First-principles data

When CaPtPb [Pnma] is calculated with DFT (r2SCAN), the unit cell volume (12 atoms) is 283.1 Å³ and the volume per atom is 23.59 Å³.
When MgCd3(CO3)4 [R-3] is calculated with DFT (r2SCAN), the unit-cell volume (hexagonal axes) is 653.4 Å³ and the number of formula units Z is 3.
We ran DFT (PBEsol) on Fe2CuAl [Pmmm] and found that its unit cell volume (4 atoms) is 47.01 Å³ and its volume per atom is 11.75 Å³.
We ran DFT (PBEsol) on Al4Hf2C5 [R-3m] and found that its unit cell volume (hexagonal axes) is 386.1 Å³ and its number of atoms in the cell is 33.
We ran DFT (r2SCAN) on TaAgCu2 [P4/mmm] and found that its unit cell volume (Z = 1) is 58.48 Å³ and its volume per atom is 14.62 Å³.
When Fe2Si8As3P5 [P1] is calculated with SevenNet-l3i5 (machine-learned potential), the cell volume V is 302.4 Å³, the number of formula units Z is 1 and the volume per atom is 16.80 Å³.
When CsK3Lu4Hf4O16 [P-1] is calculated with DFT (r2SCAN), the conventional cell volume is 506.8 Å³ and the number of formula units Z is 1.
When orthorhombic perovskite NaOsO3 is calculated with DFT-LDA, the volume of the conventional unit cell is 207.4 Å³ and the number of formula units Z is 4.
When TiSe [P-6m2] is calculated with r2SCAN+D4, the unit cell volume is 33.88 Å³, the number of atoms in the cell is 2 and the volume per atom is 16.94 Å³.
We ran DFT (PBEsol) on Al3As2Sb [Cmc21] and found that its unit cell volume is 595.5 Å³ and its number of atoms in the cell is 24.
When MnCoNi6 [P4/mmm] is calculated with DFT (PBE), the volume of the unit cell is 89.31 Å³ and the number of atoms in the cell is 8.
We ran DFT (r2SCAN) on SrOs2O6 [C2/m] and found that its volume of the unit cell (36 atoms) is 464.0 Å³.
We ran hybrid DFT (HSE06) on Zn2GeSe4 [I-42m] and found that its volume of the conventional unit cell is 349.3 Å³ and its number of atoms in the cell is 14.
We ran optB88-vdW on Cd3PAs [P-6m2] and found that its cell volume (Z = 1) is 134.0 Å³.
When Mg2ScWO6 [P1] is calculated with r2SCAN+U, the unit cell volume is 109.3 Å³ and the number of formula units Z is 1.
When Li2MgH4 [I4/mmm] is calculated with hybrid DFT (HSE06), the cell volume is 144.0 Å³, the number of formula units Z is 2 and the volume per atom is 10.29 Å³.